{"formula": "ordered TaW0.5Mo0.5", "sg": "F-43m", "xc": "PET-OMAD-S (machine-learned potential)", "lowest zone-centre optic mode frequency (negative when imaginary) [1/cm]": 148.1, "average linear thermal expansion coefficient at 300 K [ppm/°C]": 6.047, "Grüneisen constant γ at 300 K": 1.721, "molar heat capacity at constant pressure and 300 K [J/(mol K)]": 47.98, "third-law entropy at 298.15 K [J/(mol K)]": 68.88}
{"formula": "Hf3ZrCN3", "sg": "Pm-3m", "xc": "DFT (PBEsol)", "lowest zone-centre optic mode frequency (negative when imaginary) [1/cm]": 153.3, "average linear thermal expansion coefficient at 300 K [ppm/°C]": 5.826, "Grüneisen constant γ at 300 K": 1.757, "molar heat capacity at constant pressure and 300 K [J/(mol K)]": 157.28, "third-law entropy at 298.15 K [J/(mol K)]": 161.20}
{"formula": "RuAsSe", "sg": "P21/c", "xc": "DFT (r2SCAN)", "lowest zone-centre optic mode frequency (negative when imaginary) [1/cm]": 120.2, "average linear thermal expansion coefficient at 300 K [ppm/°C]": 6.806, "Grüneisen constant γ at 300 K": 1.426, "molar heat capacity at constant pressure and 300 K [J/(mol K)]": 69.06, "third-law entropy at 298.15 K [J/(mol K)]": 80.37}
{"formula": "WGeSi", "sg": "I4mm", "xc": "PET-OMAD-S (machine-learned potential)", "lowest zone-centre optic mode frequency (negative when imaginary) [1/cm]": 183.7, "average linear thermal expansion coefficient at 300 K [ppm/°C]": 7.825, "linear thermal expansivity normal to the c-axis at 300 K [ppm/°C]": 7.673, "CTE ∥ c at 300 K [ppm/°C]": 8.131, "Grüneisen constant γ at 300 K": 1.769, "molar heat capacity at constant pressure and 300 K [J/(mol K)]": 68.40}